Q: What does r2SCAN+U give for beta-CoSO4?
A: The shear modulus G is 44.7 GPa, the Young's modulus (Y) is 114 GPa, the transverse contraction ratio is 0.27, the volumetric mass density is 3.75 g/cm^3, the bulk modulus of elasticity is 80.7 GPa and the universal anisotropy index A^U is 0.21.
In experiments on CoSO4 (Pnma), the density is 3.71 g/cm³ (H0_9 type).

Q: What does DFT (r2SCAN) give for the (100) face of LiHf3N4 (I4/mmm)?
A: The work function φ is 2.69 eV.

Q: What does DFT (r2SCAN) give for Ca3Ni8Cu (R3m)?
A: The ΔH_f is -0.05 eV atom⁻¹.

Q: What does r2SCAN+rVV10 give for C20H40N4P2 (P-1)?
A: The density-of-states mass of conduction electrons is 5.7 m_e, the N_c at 300 K is 3.4e+20 cm^-3, the energy offset of the second conduction band from the first is 0.06 eV, the hole effective mass is 5.7 m_e, the hole density-of-states effective mass is 6.0 m_e and the effective density of states at the valence band edge at 300 K is 3.7e+20 cm^-3.